Computed values

formula; space group; system; method; magnetic moment per atom [μ_B/atom]
lithium lutetium ruthenium oxide (LiLu₂RuO₆); P2₁/c; uniaxially strained by -2.4% along [010]; DFT-LDA; 0.30
Eu2Cu6P5; I4/mmm; -; r2SCAN meta-GGA; 1.05
magnesium molybdenum boride (Mg₃MoB₈); P6/mmm; -; r2SCAN meta-GGA; 0.00
Se2S7; P3121; -; r²SCAN+rVV10; 0.00